formula; symmetry; method; result
InRu3Sc4; No. 123; DFT (LDA); conventional cell volume (Z = 1) 133.5 Å³
Ir2TaZr; No. 6; SevenNet-l3i5 (machine-learned potential); "cell volume 69.84 Å³; number of formula units Z 1"
Mn4Sn7Tm4; No. 139; DFT-r2SCAN; volume of the unit cell (60 atoms) 1328 Å³
CoRu7; No. 225; DFT (LDA); "conventional cell volume 409.4 Å³; number of formula units Z 4"